First-principles data

SevenNet-l3i5 (machine-learned potential) run on Ni7SnAl4 [P-3m1] finished: energy of formation = -0.4 eV/atom
PET-OMat-S (machine-learned potential) run on Mg4SnS2Se3 [R-3m] finished: energy of formation = -1.1 eV/atom
r2SCAN run on Li2UPd5 [I4/mmm] finished: energy of formation = -0.5 eV/atom
r2SCAN+SOC run on Sc2Au2CuZnAl2 [P-4m2] (remark: doubtful: it includes the strain energy of another functional's geometry) finished: energy of formation = -0.6 eV/atom